Calculations on rhombohedral LaCuO3 (10-11) (top layer half a layer of LaO, then O, from the bulk band edges) with r2SCAN meta-GGA yield a surface electron affinity of 4.62 eV.

With HSE06 with spin–orbit coupling, we obtain for the Al0.125Ga0.875As0.8125P0.1875/Al0.1875Ga0.8125As heterojunction on a (001) GaAs substrate a conduction-band edge of Al0.1875Ga0.8125As above that of Al0.125Ga0.875As0.8125P0.1875 of -0.0396 eV, a valence-band edge of Al0.125Ga0.875As0.8125P0.1875 above that of Al0.1875Ga0.8125As of -0.0224 eV, a calculated energy gap of Al0.125Ga0.875As0.8125P0.1875 of 1.60 eV and a calculated energy gap of Al0.1875Ga0.8125As of 1.53 eV.